DFT results

At the r²SCAN level, Sr3HfTiO7 (space group I4mm) shows a unit cell volume (24 atoms) of 332.2 Å³.

At the SevenNet-0 (machine-learned potential) level, CdSn<sub>8</sub> (space group I4/mmm, tetragonal) (remark: doubtful: it relaxed to a cell whose proportions differ from the given one's by over 8%) shows a unit cell volume (18 atoms) of 496.5 Å³.

According to PBEsol, alpha-Cr has a conventional cell volume of 22.24 Å³ and a number of atoms in the cell of 2.

At the mBEEF level, ordered AlP<sub>0.5</sub>As<sub>0.5</sub> (space group Pmc2<sub>1</sub>, orthorhombic) shows a unit cell volume (8 atoms) of 172.5 Å³.

At the HSE06 level, Cd<sub>2</sub>SiGePAs<sub>3</sub> (space group P1, triclinic) shows a cell volume of 191.2 Å³, a number of atoms in the cell of 8 and a volume per atom of 23.90 Å³.

According to AM05, LiF (space group Fm-3m) has a unit cell volume (Z = 4) of 65.92 Å³ and a volume per atom of 8.240 Å³.

According to SevenNet-0+D3(BJ) (machine-learned potential), LaLuO<sub>2</sub>Bi<sub>2</sub>S<sub>4</sub> (space group Imma, orthorhombic) has a conventional cell volume (40 atoms) of 860.0 Å³.

At the MACE-MPA-0 (machine-learned potential) level, CrIr4 (space group I4/m) shows a unit-cell volume (Z = 2) of 140.7 Å³.

At the PET-OMat-S (machine-learned potential) level, OsSnPb (space group Ima2) shows a unit cell volume of 256.2 Å³ and a number of formula units Z of 4.

According to RPBE, AgIO3 (space group Pca21) has a volume of the unit cell of 820.8 Å³ and a number of formula units Z of 8.

According to r²SCAN, Ta<sub>2</sub>Be<sub>17</sub> (space group R-3m, rhombohedral) has a unit-cell volume (hexagonal axes, Z = 3) of 499.9 Å³ and a volume per atom of 8.770 Å³.

At the PET-MAD-S 1.6+D3(BJ) (machine-learned potential) level, Al5P3Sb2 (space group R3m) shows a unit cell volume (hexagonal axes) of 705.2 Å³ and a number of formula units Z of 3.

According to MACE-MPA-0 (machine-learned potential), LaHgHfBi<sub>3</sub> (space group P2<sub>1</sub>/m, monoclinic) has a conventional cell volume (12 atoms) of 356.1 Å³ and a volume per atom of 29.68 Å³.

At the r²SCAN level, Cd<sub>4</sub>SSe<sub>2</sub>Te (space group Amm2, orthorhombic) shows a cell volume of 469.1 Å³ and a number of atoms in the cell of 16.

According to r²SCAN, Cs<sub>2</sub>BaF<sub>4</sub> (space group I4/mmm, tetragonal) has a unit cell volume of 379.9 Å³, a number of formula units Z of 2 and a volume per atom of 27.14 Å³.

At the PBEsol level, SnO<sub>2</sub> (space group P4<sub>2</sub>/nmc, tetragonal) shows a conventional cell volume of 68.44 Å³ and a number of atoms in the cell of 6.

At the r²SCAN level, Y<sub>3</sub>PdAl<sub>3</sub>Si<sub>2</sub> (space group P-62m, hexagonal) shows a unit cell volume (Z = 1) of 174.4 Å³.

According to r²SCAN, Ni2Rh2Ir (space group R-3m) has a cell volume V (hexagonal axes) of 192.4 Å³ and a number of atoms in the cell of 15.

According to CHGNet 0.3.0 (machine-learned potential), Pd<sub>2</sub>AlSn (space group P2<sub>1</sub>/c, monoclinic) has a unit cell volume (Z = 4) of 287.2 Å³ and a volume per atom of 17.95 Å³.

According to PBE+D3(BJ), AuBiAsF (space group P3m1, trigonal) (remark: doubtful: the cell's symmetry or starting geometry may have kept it from a lower structure) has a cell volume V (4 atoms) of 95.89 Å³.

According to HSE06, Pt<sub>2</sub>LiB (space group P-3m1, trigonal) has a cell volume of 54.04 Å³ and a number of formula units Z of 1.

At the MS0 level, Cd2SiGePSbAs2 (space group P1) shows a unit cell volume of 201.9 Å³ and a number of formula units Z of 1.

According to r²SCAN, Co5Al4 (space group I4/mmm) has a cell volume (18 atoms) of 205.7 Å³.

At the AM05 level, CuCd(SeO<sub>3</sub>)<sub>2</sub> (space group P2<sub>1</sub>/c, monoclinic) shows a unit cell volume of 618.0 Å³ and a number of atoms in the cell of 40.

According to r²SCAN, MgZnTeS (space group P3m1, trigonal) has a cell volume of 103.1 Å³, a number of atoms in the cell of 4 and a volume per atom of 25.77 Å³.

At the BKS (force field) level, stishovite (SiO2) (space group P42/mnm) shows a volume of the conventional unit cell of 45.75 Å³ and a number of formula units Z of 2.

According to r²SCAN, AgAu<sub>2</sub>Al (space group Cm, monoclinic) has a unit-cell volume of 133.7 Å³ and a number of formula units Z of 2.

At the LDA level, ScBiAl<sub>2</sub>O<sub>6</sub> (space group R3, rhombohedral) shows a cell volume V (hexagonal axes) of 304.1 Å³ and a number of formula units Z of 3.

At the r²SCAN level, Zr<sub>2</sub>VAl (space group P4/mmm, tetragonal) shows a unit cell volume (Z = 1) of 76.96 Å³ and a volume per atom of 19.24 Å³.

At the r²SCAN level, ErNi₂P₂ (space group I4/mmm) shows a conventional cell volume (10 atoms) of 136.5 Å³.

According to HSE06, Nb<sub>3</sub>VMo<sub>2</sub>Si<sub>4</sub> (space group Amm2, orthorhombic) has a unit cell volume of 293.9 Å³ and a number of formula units Z of 2.

According to r²SCAN, BaFe<sub>2</sub>Se<sub>4</sub> (space group I4/m, tetragonal) (remark: not the ground state) has a cell volume V of 354.5 Å³ and a number of atoms in the cell of 14.